When C6H9ClCuN2O4 [P-1, no. 2] is calculated with r2SCAN+rVV10, the unit cell volume (46 atoms) is 427.3 Å³ and the volume per atom is 9.290 Å³.
When Hf2MoO8Ti [Cm, no. 8] is calculated with PW91, the unit cell volume is 331.5 Å³, the number of formula units Z is 2 and the volume per atom is 13.81 Å³.
When hexagonal nickel monosulfide is calculated with revPBE, the volume of the unit cell is 55.28 Å³ and the number of formula units Z is 2.
We ran DFT-r2SCAN on MnCoIrSi [F-43m] and found that its unit-cell volume (16 atoms) is 197.8 Å³.